Computed values

Sc2GeP in Cmcm by HSE06 -> unit cell volume 303.2 Å³, number of formula units Z 4, volume per atom 18.95 Å³
GaTa4C2P in P-6m2 by r2SCAN -> unit cell volume 111.0 Å³, number of formula units Z 1
Ge4SSe3 in P-1 by rev-vdW-DF2 -> unit cell volume 364.4 Å³, number of formula units Z 2, volume per atom 22.78 Å³
Al3PdCo2 in P-3m1 by EAM (force field) -> unit cell volume (Z = 1) 83.91 Å³, volume per atom 13.98 Å³
Al2Lu6N in Fm-3m by HSE06 -> unit cell volume 820.4 Å³, number of formula units Z 4
Cu4NiCo in P4/mmm by r2SCAN -> unit cell volume 66.98 Å³, number of atoms in the cell 6, volume per atom 11.16 Å³
SnCa3Te4 in P4/mmm by PBEsol -> unit cell volume (Z = 1) 250.3 Å³
KSr(NH)(NH2) in P21/m by vdW-DF3-opt2 -> unit cell volume 187.0 Å³, number of formula units Z 2
ZnAu11Ba in C2/m by r2SCAN -> unit cell volume 505.7 Å³, number of atoms in the cell 26
HfTa2Bi in Cmcm by r2SCAN -> unit cell volume 332.0 Å³, number of atoms in the cell 16
triclinic WCuO4 by revTPSS -> unit cell volume (12 atoms) 134.9 Å³, volume per atom 11.24 Å³
TiNa4SiF12 in R-3m by MACE-MPA-0 (machine-learned potential) -> unit cell volume (hexagonal axes) 727.7 Å³, number of atoms in the cell 54, volume per atom 13.48 Å³
PtPdCa2O6 in P312 by PBEsol -> unit cell volume (10 atoms) 134.6 Å³
In4PAs3 in P-4m2 by GFN1-xTB (tight binding) -> unit cell volume 221.4 Å³, number of formula units Z 1
SnHg2Se4 in I-4 by r2SCAN+rVV10 -> unit cell volume 394.4 Å³, number of atoms in the cell 14, volume per atom 28.17 Å³
LiMg2 in P-3m1 by PBEsol -> unit cell volume (Z = 2) 129.9 Å³
ZnHgSeTe in Amm2 by PET-OMat-S (machine-learned potential) -> unit cell volume (8 atoms) 217.1 Å³
NbFeLi3O5 in P-1 by r2SCAN+U -> unit cell volume 190.8 Å³, number of atoms in the cell 20
PdRh2 in P-3m1 by r2SCAN -> unit cell volume (Z = 1) 42.33 Å³, volume per atom 14.11 Å³
LiLu2NbO6 in Pmn21 by HSE06 -> unit cell volume (Z = 2) 256.2 Å³
TlInS2-II in R-3m by r2SCANh -> unit cell volume (hexagonal axes, Z = 3) 289.6 Å³
Ba3ScInN4 in C2/c by r2SCAN -> unit cell volume (72 atoms) 1747 Å³
KTl3In4Te8 in P422 by r2SCAN+rVV10 -> unit cell volume 528.0 Å³, number of atoms in the cell 16, volume per atom 33.00 Å³
Rh2CuO4 in Fd-3m by PET-OMat-S (machine-learned potential) -> unit cell volume 631.1 Å³, number of atoms in the cell 56, volume per atom 11.27 Å³